At the DFT (r2SCAN) level, layered perovskite Sr₂VO₄(001) surface (remark: on (001), O next to Sr, H to O) shows a DFT-r2SCAN energy of side-by-side H₂O dissociation products of -1.26 eV.